* NaAgY2S4 (Imma): r2SCAN meta-GGA cell volume V (32 atoms) 705.3 Å³, volume per atom 22.04 Å³
* SiTeS (I2₁2₁2₁): DFT-LDA volume of the unit cell 313.4 Å³, number of atoms in the cell 12
* YB₆ (Pm-3m): r2SCAN+rVV10 unit cell volume 68.18 Å³, number of atoms in the cell 7
* Sn₃TeS₅ (I2₁2₁2₁): r2SCAN+rVV10 unit cell volume (36 atoms) 1061 Å³